Computed values

Task: estimate the DFT (r2SCAN) result for Cu6Sr2As3 [P-62m, no. 189].
Answer: shortest Cu–As distance 2.39 Å and shortest Sr–As distance 3.22 Å

Task: estimate the DFT (r2SCAN) result for the (110) surface of MnCoGe [Ima2].
Answer: surface energy 1.5 J m⁻²

Task: estimate the DFT (r2SCAN) result for Al3NiY8 [P6_3mc, no. 186].
Answer: mean Bader atomic volume of yttrium 19.8 Å^3, mean Bader atomic volume of nickel 34.6 Å^3 and mean Bader atomic volume of aluminum 40.2 Å^3

Q: What does DFT (r2SCAN) give for Zr2IrSi [Amm2]?
A: The unscreened plasma energy of the conduction electrons is 3.86 eV, the minimum unscreened plasma energy over polarizations is 3.34 eV, the first (lowest) plasmon energy is 16.62 eV, the plasmonic quality factor −ε1/ε2 at 633 nm is 0.12, the solar absorptance at zero transmittance is 41 % and the T_vis of a 10 nm film is 19 %.

Task: estimate the DFT-PBEsol result for a (11-20)-oriented surface of FeVSb [P6_3/mmc, no. 194] (4.3 Å thick) (remark: doubtful).
Answer: average distance from each atom to its closest neighbor 2.563 Å, film thickness measured between the outermost atomic centers 3.299 Å and minimum interatomic distance 2.510 Å

Q: What does hybrid DFT (HSE06) give for AgZr2Lu2 [I4/mmm, no. 139] (in the unit cell of Sc2Zr2Ag)?
A: The N(E) within ~0.2 eV of EF is 0.979 states/eV per atom.

Q: What does r²SCAN+rVV10 give for K4Br2ClF [Imma, no. 74]?
A: The mean atomic volume is 29 Å^3/atom.

Task: estimate the SevenNet-l3i5 (machine-learned potential) result for Fe13Si2 [C2/m, no. 12].
Answer: mean atomic volume 11 Å^3/atom

Q: What does DFT (r2SCAN) give for NbTi5C5 [C2/m, no. 12]?
A: The niobium electric field gradient (Vzz) is 1.53 ×10²¹ V/m², the quadrupole asymmetry parameter for niobium is 0.02, the unsigned quadrupole coupling constant (QCC) of Nb is 11.8 MHz and the max. NQR freq. (Nb) is 1.97 MHz.

Q: What does r²SCAN + spin-orbit coupling give for SnTeSe4 [P2/m, no. 10] (remark: The undoped crystal's own electrons and holes change the coefficient by 10 μV/K or more up to 10²⁰ per cm³ at 300 K, up to 10²⁰ at 600 K and up to 10²¹ at 900 K, and the second set's often at heavier doping and lower temperature too. Those values hang on the overlap, and on giving electrons and holes the same relaxation time. r2SCAN can close a real gap. HSE06 gives these bands a gap of 0.22 eV)?
A: The σ3/τ (undoped, 300 K) is 2.0 ×10¹⁸ per Ω m s, the σ3/τ (undoped, 600 K) is 4.7 ×10¹⁸ per Ω m s and the σ3/τ (undoped, 900 K) is 8.1 ×10¹⁸ per Ω m s.

Task: estimate the DFT (r2SCAN) result for Li8GeO6 [P63cm] (at 600 K).
Answer: lattice thermal conductivity κL 3.8 W/(m K), lattice contribution to thermal conductivity in the isotopically pure limit 3.9 W/(m K), phonon thermal conductivity κph in grains of size 100 nm 3.3 W/(m K), thermal diffusivity of the lattice 0.94 mm²/s, volumetric heat capacity at constant volume 4.07 MJ/(m³ K) and heat-capacity-weighted phonon–phonon linewidth in per cent of frequency 6.1

Q: What does DFT-PBEsol give for a tellurium atom occupying a niobium lattice site in tetragonal NbYO4 (x_Te = 10%)?
A: The total spin magnetic moment of the cell is 1 Bohr magnetons and the largest single-site spin moment (m_max) is 0.158 Bohr magnetons.